According to r²SCAN+rVV10, Y2IrC2 (I4/mmm) has a max. eigenvalue of the ωp tensor of 4.12 eV and a range of the plasma energy ħω_p over all directions (highest minus lowest) of 1.27 eV.